DFT results

Q: What does r²SCAN+rVV10 give for VSe3 [P2_1/m] (600 K)?
A: The lattice thermal conductivity (a) is 0.46 W/(m K), the lattice thermal conductivity (b) is 3.9 W/(m K) and the lattice thermal conductivity (c) is 0.59 W/(m K).

Task: estimate the r²SCAN+rVV10 result for Ba3SmInS6 [R-3c] (at 300 K).
Answer: lattice thermal conductivity 1.9 W/(m K), isotopically pure lattice thermal conductivity 1.9 W/(m K), lattice thermal conductivity in 100 nm grains 1.3 W/(m K), lattice thermal diffusivity 1.3 mm²/s, isochoric heat capacity 1.46 MJ/(m³ K) and heat capacity weighted anharmonic linewidth percent of frequency 2.8

Q: What does DFT (r2SCAN) give for EuSnF7 [P2_1] (300 K)?
A: The lattice thermal conductivity (a) is 0.88 W/(m K), the lattice thermal conductivity (b) is 1.1 W/(m K) and the lattice thermal conductivity (c) is 0.83 W/(m K).

Q: What does r²SCAN+rVV10 give for C22H12MnO8 [P-1] (300 K)?
A: The lattice thermal conductivity (a) is 1.8 W/(m K), the lattice thermal conductivity (b) is 2.2 W/(m K) and the lattice thermal conductivity (c) is 2.1 W/(m K).

Task: estimate the DFT (r2SCAN) result for NaTiO(AsO4) [P21/c] (at 300 K).
Answer: lattice thermal conductivity 2.8 W/(m K), isotopically pure lattice thermal conductivity 2.8 W/(m K), lattice thermal conductivity in 100 nm grains 2.4 W/(m K), lattice thermal diffusivity 1.1 mm²/s, isochoric heat capacity 2.55 MJ/(m³ K) and heat capacity weighted anharmonic linewidth percent of frequency 3.6

Task: estimate the r²SCAN+U result for cobalt tantalate (CoTa2O6) [P4_2/mnm] (600 K).
Answer: lattice thermal conductivity (a) 3.4 W/(m K), lattice thermal conductivity (b) 3.4 W/(m K) and lattice thermal conductivity (c) 3.1 W/(m K)

Q: What does DFT (r2SCAN) give for Al2GeS [I-42d] (600 K)?
A: The lattice thermal conductivity is 7.6 W/(m K), the isotopically pure lattice thermal conductivity is 7.7 W/(m K), the lattice thermal conductivity in 100 nm grains is 4.2 W/(m K), the lattice thermal diffusivity is 4.1 mm²/s, the isochoric heat capacity is 1.83 MJ/(m³ K) and the heat capacity weighted anharmonic linewidth percent of frequency is 1.9.

Q: What does DFT (r2SCAN) give for Sr4OF6 [P4_2/nmc] (600 K)?
A: The lattice thermal conductivity is 2.6 W/(m K), the isotopically pure lattice thermal conductivity is 2.6 W/(m K), the lattice thermal conductivity in 100 nm grains is 2.1 W/(m K), the lattice thermal diffusivity is 1.1 mm²/s, the isochoric heat capacity is 2.30 MJ/(m³ K) and the heat capacity weighted anharmonic linewidth percent of frequency is 6.0.